Calculated properties

| compound | space group | case | functional | remark | result |
|---|---|---|---|---|---|
| In4Al2P5As | P3m1, #156 | -1.6% biaxial strain in the (0001) plane | PET-OMAD-S (machine-learned potential) | - | mean atomic volume 23.6 Å^3/atom |
| Bi2SbAs | R3m, #160 | - | r2SCAN+rVV10 | - | mean atomic volume 31.9 Å^3/atom |
| amorphous Ni0.73B0.27 | - | - | r2SCAN | a learned potential made the glass | density (d) 8.216 g/cm³; average coordination number 11.81; mean bond distance 2.341 angstrom; energy of formation from the elements -0.129 eV atom⁻¹ |
| KNaS | Pnma | at 300 K | r2SCAN | - | median mean free path of heat carriers 12 nm; v_median of heat-carrying phonons 2.4 km/s; median phonon lifetime (heat-carrying modes) 4.7 ps |
| zinc-blende ZnSe | F-43m | Cl on Se's site next to a vacancy of Se | HSE06 | - | metastable transition level ε(+2/+3) measured from the VBM 1.35 eV; metastable transition level ε(+2/+3) measured down from the CBM 1.06 eV |
| Na3Li3In2F12 | Ia-3d | - | r2SCAN | - | Frohlich constant for electrons 4.65; electron polaron binding energy 242 meV; m*_pol (electron) 2.2 m_0; Fröhlich polaron coupling constant for holes 16.0; effective longitudinal optical phonon frequency 49 meV |
| Au(001) coating on Al-terminated LiAlO2(101) (γ-LiAlO2 type) | - | - | r2SCAN+rVV10 | this method failed a lab check: a work of adhesion's change between two substrates | work of interfacial separation per unit area 0.95 J m-2; interfacial work of adhesion (bounded above by 2γ of the metal) 0.95 J m-2; angle of contact 108 degrees |
| Tl3U2VSe6 | C2/m, #12 | - | r2SCAN+rVV10 | - | distance between the nearest vanadium and selenium atoms 2.72 angstrom; distance between the nearest uranium and selenium atoms 2.86 angstrom; distance between the nearest thallium and selenium atoms 3.26 angstrom |